We ran r²SCAN on CuMnSnS4 (Imma) and found that its lattice vibrational free energy at 50 K is 37 meV/atom, its lattice vibrational free energy at 100 K is 34 meV/atom, its lattice vibrational free energy at 200 K is 18 meV/atom, its lattice vibrational free energy at 298 K is -8 meV/atom, its lattice vibrational free energy at 600 K is -130 meV/atom and its lattice vibrational free energy at 1000 K is -351 meV/atom.